With r2SCAN, we obtain for RuFe3 (P4/mmm, #123) a 3d orbital population per Fe atom (occupied states) of 6.7, a normalized first moment of the occupied Fe 3d projected density of states about EF of -2.70 eV, a 4d orbital population per Ru atom (occupied states) of 7.4 and a normalized first moment of the occupied Ru 4d projected density of states about EF of -2.75 eV.
With r2SCAN, we obtain for IrRuCaSi2 (I-4m2, #119) a 4d orbital population per Ru atom (occupied states) of 7.7, a normalized first moment of the occupied Ru 4d projected density of states about EF of -2.53 eV, a 5d orbital population per Ir atom (occupied states) of 8.2, a normalized first moment of the occupied Ir 5d projected density of states about EF of -3.38 eV, a 3p orbital population per Si atom (occupied states) of 2.9 and a normalized first moment of the occupied Si 3p projected density of states about EF of -3.85 eV.
Calculations on GaPd3Mn2 (Cmmm, #65) with r2SCAN yield a 3d orbital population per Mn atom (occupied states) of 5.4, a normalized first moment of the occupied Mn 3d projected density of states about EF of -3.53 eV, a 4d orbital population per Pd atom (occupied states) of 9.4, a normalized first moment of the occupied Pd 4d projected density of states about EF of -3.69 eV, a 4s orbital population per Ga atom (occupied states) of 1.2 and a normalized first moment of the occupied Ga 4s projected density of states about EF of -7.29 eV.
Calculations on C2H4N3O4PZn (Pca2_1, #29) with r²SCAN+rVV10 yield a 3d orbital population per Zn atom (occupied states) of 9.9, a centre of gravity of the occupied Zn 3d states with respect to the top of the valence band of -3.74 eV, a 2p orbital population per C atom (occupied states) of 2.5, a centre of gravity of the occupied C 2p states with respect to the top of the valence band of -4.86 eV, a 3p orbital population per P atom (occupied states) of 1.1 and a centre of gravity of the occupied P 3p states with respect to the top of the valence band of -5.02 eV.